First-principles data

CsMo3Te3 (space group P63/m) | r²SCAN+rVV10 | unscreened Drude plasma frequency ħω_p 1.50 eV | smallest principal value of unscreened ħω_p 0.17 eV | lowest-energy plasmon 0.67 eV | onset of interband transitions 1.41 eV | extent of the optically clear region above the plasmon energy 0.75 eV | solar absorptance αs (opaque) 64 %
rhombohedral Pd₂AgGe₄ (space group R3̄m) | DFT-r2SCAN | unscreened Drude plasma frequency ħω_p 6.03 eV | smallest principal value of unscreened ħω_p 4.88 eV | lowest-energy plasmon 16.12 eV | −ε1/ε2 at 633 nm 0.59 | solar absorptance αs (opaque) 29 % | visible light transmittance of a 10 nm film 22 %
tetragonal YNb₂Ge₂ (space group I4/mmm) | DFT-r2SCAN | unscreened Drude plasma frequency ħω_p 3.99 eV | smallest principal value of unscreened ħω_p 2.40 eV | lowest-energy plasmon 17.74 eV | solar absorptance αs (opaque) 47 % | visible light transmittance of a 10 nm film 19 % | hyperbolic bandwidth 0.12 eV
YAuAs2 (space group Cmce) | DFT-r2SCAN | unscreened Drude plasma frequency ħω_p 3.46 eV | smallest principal value of unscreened ħω_p 1.17 eV | lowest-energy plasmon 15.13 eV | solar absorptance αs (opaque) 47 % | visible light transmittance of a 10 nm film 21 % | hyperbolic bandwidth 0.49 eV
Sc5Mg2Cu2In (space group P4/mbm) | DFT-r2SCAN | unscreened Drude plasma frequency ħω_p 3.06 eV | smallest principal value of unscreened ħω_p 2.01 eV | lowest-energy plasmon 12.34 eV | −ε1/ε2 at 633 nm 0.07 | solar absorptance αs (opaque) 43 % | visible light transmittance of a 10 nm film 29 %
Ca2N2Br (space group C2/c) | DFT-r2SCAN | unscreened Drude plasma frequency ħω_p 2.48 eV | smallest principal value of unscreened ħω_p 0.42 eV | lowest-energy plasmon 2.01 eV | extent of the optically clear region above the plasmon energy 0.99 eV | solar absorptance αs (opaque) 71 % | visible light transmittance of a 10 nm film 96 %
monoclinic Pd₅Ag₆ (space group C2/m) | DFT-r2SCAN | unscreened Drude plasma frequency ħω_p 4.95 eV | smallest principal value of unscreened ħω_p 4.49 eV | −ε1/ε2 at 633 nm 0.39 | solar absorptance αs (opaque) 37 % | visible light transmittance of a 10 nm film 30 % | hyperbolic bandwidth 0.00 eV
tetragonal LaPdPtSi₂ (space group P4/nmm) | DFT-r2SCAN | unscreened Drude plasma frequency ħω_p 4.46 eV | smallest principal value of unscreened ħω_p 2.44 eV | lowest-energy plasmon 15.49 eV | −ε1/ε2 at 633 nm 0.11 | solar absorptance αs (opaque) 43 % | visible light transmittance of a 10 nm film 37 %
LaPd2PtSi (space group P4mm) | DFT-r2SCAN | unscreened Drude plasma frequency ħω_p 4.42 eV | smallest principal value of unscreened ħω_p 3.79 eV | lowest-energy plasmon 12.56 eV | −ε1/ε2 at 633 nm 0.21 | solar absorptance αs (opaque) 42 % | visible light transmittance of a 10 nm film 32 %
SrInSi (space group C2/m) | DFT-r2SCAN | unscreened Drude plasma frequency ħω_p 4.21 eV | smallest principal value of unscreened ħω_p 3.32 eV | lowest-energy plasmon 12.12 eV | −ε1/ε2 at 633 nm 0.02 | solar absorptance αs (opaque) 47 % | visible light transmittance of a 10 nm film 37 %
Zr3AgC (space group Cmcm) | DFT-r2SCAN | unscreened Drude plasma frequency ħω_p 2.89 eV | smallest principal value of unscreened ħω_p 2.60 eV | lowest-energy plasmon 14.89 eV | −ε1/ε2 at 633 nm 0.20 | solar absorptance αs (opaque) 47 % | visible light transmittance of a 10 nm film 36 %
orthorhombic Zr₄C₂As (space group Cmcm) | DFT-r2SCAN | unscreened Drude plasma frequency ħω_p 2.87 eV | smallest principal value of unscreened ħω_p 2.17 eV | lowest-energy plasmon 18.99 eV | solar absorptance αs (opaque) 50 % | visible light transmittance of a 10 nm film 34 % | hyperbolic bandwidth 0.00 eV
Y6RuPd5 (space group Cmmm) | DFT-r2SCAN | unscreened Drude plasma frequency ħω_p 5.12 eV | smallest principal value of unscreened ħω_p 4.98 eV | lowest-energy plasmon 11.28 eV | −ε1/ε2 at 633 nm 0.41 | solar absorptance αs (opaque) 39 % | visible light transmittance of a 10 nm film 40 %
cubic NbW₂Mo (space group Fm3̄m) | DFT-r2SCAN | unscreened Drude plasma frequency ħω_p 7.44 eV | lowest-energy plasmon 15.15 eV | −ε1/ε2 at 633 nm 0.14 | solar absorptance αs (opaque) 35 % | visible light transmittance of a 10 nm film 18 % | average interband ε₂ between 800 and 2500 nm 35
orthorhombic Ta₅Ga (space group Cmmm) | DFT-r2SCAN | unscreened Drude plasma frequency ħω_p 4.35 eV | smallest principal value of unscreened ħω_p 3.66 eV | lowest-energy plasmon 21.16 eV | −ε1/ε2 at 633 nm 0.03 | solar absorptance αs (opaque) 39 % | visible light transmittance of a 10 nm film 20 %
rhombohedral Mg₂Pd₄AuTe (space group R3̄m) | DFT-r2SCAN | unscreened Drude plasma frequency ħω_p 4.56 eV | smallest principal value of unscreened ħω_p 3.77 eV | lowest-energy plasmon 13.75 eV | −ε1/ε2 at 633 nm 0.09 | solar absorptance αs (opaque) 42 % | visible light transmittance of a 10 nm film 33 %
orthorhombic ScAuZn₃ (space group Imm2) | DFT-r2SCAN | unscreened Drude plasma frequency ħω_p 5.31 eV | smallest principal value of unscreened ħω_p 4.87 eV | lowest-energy plasmon 12.54 eV | −ε1/ε2 at 633 nm 0.17 | solar absorptance αs (opaque) 39 % | visible light transmittance of a 10 nm film 23 %
tetragonal YbRu₂Ge₂ (space group I4/mmm) | DFT-r2SCAN | unscreened Drude plasma frequency ħω_p 2.79 eV | smallest principal value of unscreened ħω_p 2.19 eV | lowest-energy plasmon 20.28 eV | solar absorptance αs (opaque) 50 % | visible light transmittance of a 10 nm film 32 % | hyperbolic bandwidth 0.00 eV
monoclinic Ca₂ScHfSb₄ (space group P2/m) | r²SCAN+rVV10 | unscreened Drude plasma frequency ħω_p 2.96 eV | smallest principal value of unscreened ħω_p 2.23 eV | lowest-energy plasmon 14.84 eV | solar absorptance αs (opaque) 58 % | visible light transmittance of a 10 nm film 47 % | hyperbolic bandwidth 0.00 eV
LaNiSb3 (space group Pbcm) | DFT-r2SCAN | unscreened Drude plasma frequency ħω_p 3.26 eV | smallest principal value of unscreened ħω_p 0.69 eV | lowest-energy plasmon 14.72 eV | −ε1/ε2 at 633 nm 0.01 | solar absorptance αs (opaque) 42 % | visible light transmittance of a 10 nm film 29 %
orthorhombic La₅PtAg₂ (space group Pbam) | DFT-r2SCAN | unscreened Drude plasma frequency ħω_p 2.14 eV | smallest principal value of unscreened ħω_p 1.59 eV | lowest-energy plasmon 11.11 eV | −ε1/ε2 at 633 nm 0.54 | solar absorptance αs (opaque) 38 % | visible light transmittance of a 10 nm film 31 %
orthorhombic La₃Sn₄ (space group Cmcm) | DFT-r2SCAN | unscreened Drude plasma frequency ħω_p 2.29 eV | smallest principal value of unscreened ħω_p 1.78 eV | lowest-energy plasmon 12.70 eV | solar absorptance αs (opaque) 47 % | visible light transmittance of a 10 nm film 24 % | hyperbolic bandwidth 0.00 eV
tetragonal TiMnAl₂ (space group P4/mmm) | DFT-r2SCAN | unscreened Drude plasma frequency ħω_p 4.87 eV | smallest principal value of unscreened ħω_p 4.71 eV | lowest-energy plasmon 16.68 eV | −ε1/ε2 at 633 nm 0.06 | solar absorptance αs (opaque) 43 % | visible light transmittance of a 10 nm film 30 %
TaRhAl2 (space group P4/mmm) | DFT-r2SCAN | unscreened Drude plasma frequency ħω_p 4.69 eV | smallest principal value of unscreened ħω_p 4.51 eV | lowest-energy plasmon 19.20 eV | solar absorptance αs (opaque) 42 % | visible light transmittance of a 10 nm film 21 % | hyperbolic bandwidth 0.00 eV